First-principles data

crystal  symmetry  case  functional  result
Ga₂Al₃O₈  No. 12  -2% equibiaxial strain in (010)  r²SCAN  longest distance from Al to its first shell of neighbours 1.953 Å; strain normal to the (010) plane 1.347 %
kyanite (Al₂SiO₅)  -  -1.2% equibiaxial strain in (100)  r²SCAN  longest distance from Al to its first shell of neighbours 1.985 Å; strain normal to the (100) plane 0.634 %